Simulation summary

According to HSEsol, Zr3TiO8 (space group #25) has a computed smallest direct gap of 4.444 eV.